* C7H17NO2Si (P21): HSE06 calculated bandgap energy 6.5 eV
* MgZnGe2O6 (C2/c): GW (G₀W₀@r2SCAN) calculated bandgap energy 5.3 eV
* KScO$_2$ (R$\bar{3}$m): HSE06 calculated bandgap energy 5.4 eV
* SrHfO3 (R-3): r2SCAN calculated bandgap energy 5.2 eV [lab value: SrHfO3 (cubic perovskite, Pm-3m): band gap = 6.1 eV]
* Rb$_2$CaSn$_2$Se$_4$(1 0 0) surface (C2/m), 7.7 Å thick film: HSE12s calculated bandgap energy 2.0 eV
* Pt4SSe4Te3 (Pm): rVV10 calculated bandgap energy 0.0 eV
* VO(OH)2 (C2/c): HSE06 calculated bandgap energy 3.1 eV
* RaMnS$_3$ (P6$_3$/mmc): HSE06 calculated bandgap energy 0.8 eV
* LiCaCoF6 (C2/c): GW (G₀W₀@r2SCAN) calculated bandgap energy 4.2 eV
* Sr(OH)2 (Pnma): HSE06+D3 calculated bandgap energy 6.1 eV
* Sn$_6$SiS$_6$O$_2$ (Imm2): HSE03 calculated bandgap energy 1.3 eV
* Rb$_2$Pd$_3$PtO$_6$ (R$\bar{3}$m): HSE06 calculated bandgap energy 2.7 eV